First-principles data

| Formula | Symmetry | Case | experimental value | Functional | Result |
|---|---|---|---|---|---|
| Na2TiMo2O9 | P3c1, no. 158 | - | - | DFT-r2SCAN | ρ 4.24 g/cc; decomposition energy ΔEd (compound minus competing phases) 70 meV/atom; cohesive energy per atom 5.49 eV atom⁻¹ |
| AgScSe2 | P63mc, no. 186 | - | - | DFT-HSE06 | calculated bandgap energy 1.81 eV |
| CaNi4B | P6/mmm, no. 191 | - | - | DFT-r2SCAN | solar absorption efficiency of a flat surface 40 %; −ε1/ε2 at 250 nm 0.04; reflectivity at 250 nm 37 %; visible light transmission (VLT) at 10 nm film thickness 26 % |
| Na3SeS2 | P-62m | - | - | r2SCAN+rVV10 | net magnetization 0.00 μB/atom |
| VMoNF5 | Pc, no. 7 | - | - | r2SCAN+rVV10 | ρ 4.13 g/cc; decomposition energy ΔEd (compound minus competing phases) 81 meV/atom; cohesive energy per atom 5.03 eV atom⁻¹ |
| Cs2Tl2Pb | I4/m, no. 87 | - | - | DFT-PBE | V/N 52.4 Å3/atom |
| Ba8YNi | P-3m1 | - | - | DFT-r2SCAN | formation energy -0.01 eV atom⁻¹ |
| NbSSe | Pm, no. 6 | 2D form, layer count 1 | - | PBE+D3(BJ) | cleavage energy 0.57 J m⁻² |
| As2O3 | Fdd2, no. 43 | - | As2O3 (monoclinic, P21/c): band gap = 4.0 eV | DFT-HSE06 | calculated smallest direct band-gap energy Eg,dir 5.25 eV |
| NbTiN2 | P4/mmm, no. 123 | -2% (100) biaxial strain | - | MACE-MPA-0 (machine-learned potential) | energy difference ΔE with respect to the unstrained lattice 11.59 meV/atom; average of the two in-plane principal stresses (tension taken as positive) -9.310 GPa |
| ZrNbF6 | Fm-3m, no. 225 | - | - | DFT-r2SCAN | ρ 3.32 g/cc; decomposition energy ΔEd (compound minus competing phases) 211 meV/atom; cohesive energy per atom 5.55 eV atom⁻¹ |
| Cs6Fe2O5 | Cm | - | - | r2SCAN+rVV10 | V/N 25.0 Å3/atom |
| HfH | P42/mmc, no. 131 | - | - | DFT-PBEsol | formation energy -0.45 eV atom⁻¹ |
| NaRaCoH6 | F-43m, no. 216 | - | - | DFT-HSE06 | calculated smallest direct band-gap energy Eg,dir 4.41 eV |
| Sr2HgO2I2 | C2/m, no. 12 | - | - | r2SCAN+rVV10 | mean free path above which phonons carry half of the heat at 300 K (Boltzmann transport, r²SCAN) 9.5 nm; isotopically pure average lattice thermal conductivity at 300 K (r2SCAN, BTE) 1.86 W/(m·K); proportion of heat-carrying phonon scattering due to four-phonon interactions in an r2SCAN BTE calculation at 300 K 11 %; maximum directional lattice thermal conductivity at 300 K from the Boltzmann transport equation with r2SCAN 2.35 W/(m·K) |
| Y2O2(SO4) | C2/c, no. 15 | - | - | DFT-HSE06 | calculated smallest direct band-gap energy Eg,dir 7.05 eV |